Simulation summary

GFN1-xTB (tight binding) predicts that HfTi5N6 in C2/m has a unit cell volume of 222.5 Å³ and a number of atoms in the cell of 24.

DFT-PBEsol predicts that ordered Mg0.5Zn0.5O in P3m1 has a unit cell volume (12 atoms) of 114.3 Å³.